Computed values

Cu$_5$Zn$_2$Ga in I4/mmm / PBEsol / volume of the unit cell: 195.1 Å³ / number of atoms in the cell: 16 / volume per atom: 12.19 Å³
KInSe2 in P-3m1 / PET-OMAD-S (machine-learned potential) / unit cell volume: 107.4 Å³ / number of atoms in the cell: 4 / volume per atom: 26.85 Å³